Calculated properties

At the r2SCAN meta-GGA level, cubic K4O12Cl (space group Im-3) shows a Bader volume averaged over K sites of 20.9 Å3, a Bader volume averaged over Cl sites of 43.1 Å3 and a Bader volume averaged over O sites of 13.8 Å3.
At the r2SCAN+rVV10 level, monoclinic C7H12AlBCl6N2 (space group P2_1) shows a Bader volume averaged over N sites of 10.6 Å3, a Bader volume averaged over H sites of 6.4 Å3, a Bader volume averaged over Al sites of 4.5 Å3, a Bader volume averaged over B sites of 2.7 Å3, a Bader volume averaged over C sites of 9.5 Å3 and a Bader volume averaged over Cl sites of 33.8 Å3.
At the r2SCAN meta-GGA level, Pd5Te2 (space group C2/m) shows a Bader volume averaged over Pd sites of 16.4 Å3 and a Bader volume averaged over Te sites of 20.2 Å3.
According to r2SCAN meta-GGA, hexagonal Nb5Se8 (space group P6_3/mmc) has a Bader volume averaged over Nb sites of 14.6 Å3 and a Bader volume averaged over Se sites of 25.7 Å3.
At the r2SCAN+rVV10 level, orthorhombic AlPbRbTe3 (space group Cmcm) shows a Bader volume averaged over Rb sites of 30.3 Å3, a Bader volume averaged over Pb sites of 26.6 Å3, a Bader volume averaged over Al sites of 9.1 Å3 and a Bader volume averaged over Te sites of 50.9 Å3.
At the r2SCAN meta-GGA level, tetragonal ZnPtIrTi (space group I-4m2) shows a Bader volume averaged over Ti sites of 8.7 Å3, a Bader volume averaged over Ir sites of 19.2 Å3, a Bader volume averaged over Pt sites of 19.0 Å3 and a Bader volume averaged over Zn sites of 10.6 Å3.
According to r2SCAN+rVV10, LaPtSb (space group P63mc) has a Bader volume averaged over La sites of 21.8 Å3, a Bader volume averaged over Pt sites of 26.8 Å3 and a Bader volume averaged over Sb sites of 26.7 Å3.
According to r2SCAN meta-GGA, cubic SnCoFeTi (space group F-43m) has a Bader volume averaged over Ti sites of 10.0 Å3, a Bader volume averaged over Fe sites of 14.1 Å3, a Bader volume averaged over Co sites of 14.1 Å3 and a Bader volume averaged over Sn sites of 17.9 Å3.